Computed values

formula & space group & system & theory & remark & total energy minus that of the Cm configuration in which 75% of pairs are unlike [meV/atom] \\
\hline
Sn3Ge5Se8 & Cm & Cm order with 25% unlike pairs & PET-MAD-S 1.6 (machine-learned potential) & doubtful: it includes the strain energy of another functional's geometry & 6.004 \\